Simulation summary

At the r²SCAN level, Sc6Rh5Ag [Immm] shows an ε′(633 nm) of -5.1 and an ε2 at 633 nm of 10.